First-principles data

Co2FeF6 (P42/mnm)
functional: r2SCAN+U shifted to the HSE06 gap
E_onset (direct absorption, α = 1/μm): 4.74 eV
theoretical onset–gap separation (E_onset − E_gap): 1.20 eV
E_onset (direct absorption, α = 10/μm): 6.73 eV
α at 589 nm (direct transitions only): 0.00 per μm
ideal solar conversion efficiency of a 0.5 micron thick PV cell without phonon-assisted absorption: 0.0 %